Computed values

| compound | symmetry | functional | result |
|---|---|---|---|
| MgLaGa4 | F-43m | r2SCAN+SOC | cell volume 492.7 Å³; number of formula units Z 4; volume per atom 20.53 Å³ |
| CdAlCl5 | Immm | optB88-vdW | cell volume (Z = 2) 356.8 Å³ |